Computed values

HSE06 gives KCsTeF6 (No. 149) a unit cell volume of 218.9 Å³ and a number of atoms in the cell of 9.
r2SCAN predicts that CuPb2Bi2 (P4bm) has a unit cell volume of 278.1 Å³, a number of atoms in the cell of 10 and a volume per atom of 27.81 Å³.
MACE-MPA-0 (machine-learned potential) gives AgPdN2 (No. 166) a cell volume (hexagonal axes) of 158.1 Å³ and a number of formula units Z of 3.
r2SCAN predicts that NbInO3 (No. 61) has a volume of the unit cell (40 atoms) of 606.8 Å³.
r2SCAN gives MoTiB4 (No. 71) a unit cell volume of 102.8 Å³, a number of atoms in the cell of 12 and a volume per atom of 8.570 Å³.
PET-OMat-S (machine-learned potential) predicts that GaAg2Ca3 (No. 123) has a volume of the unit cell (Z = 1) of 152.7 Å³.
HSE06+D3 gives ReW5TaS22 (No. 1) a unit cell volume of 597.7 Å³, a number of formula units Z of 1 and a volume per atom of 20.61 Å³.
r2SCAN predicts that SnZn3Se2Te2 (No. 160) has a volume of the conventional unit cell (hexagonal axes, 24 atoms) of 553.3 Å³.
r2SCAN+rVV10 gives Ba5P2O2 (No. 69) a conventional cell volume of 2228 Å³, a number of formula units Z of 8 and a volume per atom of 30.94 Å³.
PBEsol gives Cu2GeSeTe2 (No. 36) a conventional cell volume of 588.3 Å³ and a number of formula units Z of 4.
r2SCAN+U predicts that SrCo2PtO6 (P312) has a unit cell volume (20 atoms) of 258.2 Å³ and a volume per atom of 12.91 Å³.
r2SCAN predicts that Sr2TiSnO6 (P21/c) has a cell volume V (Z = 2) of 251.6 Å³ and a volume per atom of 12.58 Å³.
PET-OMat-S (machine-learned potential) gives Ni2Fe2Zr7Hf5 (No. 5) a unit cell volume of 616.5 Å³ and a number of formula units Z of 2.
HSE06 gives MgLi2GeSe3S (No. 1) a unit cell volume of 187.7 Å³, a number of formula units Z of 1 and a volume per atom of 23.47 Å³.
r2SCAN gives rocksalt yttrium nitride a volume of the conventional unit cell of 117.4 Å³ and a number of formula units Z of 4.
r2SCAN+D3(BJ) predicts that PN9 (No. 148) has a cell volume (hexagonal axes, 60 atoms) of 885.5 Å³ and a volume per atom of 14.76 Å³.
PET-OMat-S (machine-learned potential) gives CGeSi14 (No. 115) a unit cell volume of 304.4 Å³ and a number of atoms in the cell of 16.
GFN1-xTB (tight binding) predicts that Cu2BeBrCl3 (No. 8) has a unit-cell volume (14 atoms) of 312.5 Å³.
MACE-MPA-0 (machine-learned potential) predicts that ReW3 (No. 223) has a unit cell volume (Z = 2) of 124.6 Å³.
r2SCAN+D3(BJ)-ATM gives WIr3O8 (No. 71) a unit cell volume (Z = 2) of 259.6 Å³.
r2SCAN+rVV10 predicts that cadmium chloride (No. 166) has a volume of the conventional unit cell (hexagonal axes) of 222.0 Å³ and a number of atoms in the cell of 9.
r2SCAN predicts that V4AgS8 (No. 8) has a unit cell volume (Z = 2) of 498.7 Å³.
PBE predicts that Li2NiN (P6/mmm) has a volume of the conventional unit cell (4 atoms) of 43.92 Å³ and a volume per atom of 10.98 Å³.
Stillinger-Weber (force field) gives Cd3HgSe3Te (P3m1) a cell volume V of 232.9 Å³, a number of atoms in the cell of 8 and a volume per atom of 29.12 Å³.